- NbPO5 (space group C2221): DD-RSH-CAM with spin-orbit coupling theoretical excess of the smallest direct bandgap over the fundamental bandgap at the DD-RSH-CAM level 0.03 eV